Calculated properties

thallium bismuth telluride [R-3m] by vdW-DF3-opt2 → unit-cell volume (hexagonal axes) 418.8 Å³, number of atoms in the cell 12